## rhombohedral ScCr(BO3)2 in R-3
DFT (r2SCAN) results
volume of the conventional unit cell (hexagonal axes, Z = 3): 279.9 Å³

## rhombohedral Na4Sn2Si3O12 in R-3c
DFT (r2SCAN) results
cell volume (hexagonal axes): 1555 Å³
number of formula units Z: 6

## LiCuTi4S8 in F-43m
DFT-PBE results
unit-cell volume (56 atoms): 1024 Å³
volume per atom: 18.28 Å³

## tetragonal CrPd9Ga2 in P4/mmm
DFT (r2SCAN) results
unit-cell volume (12 atoms): 176.0 Å³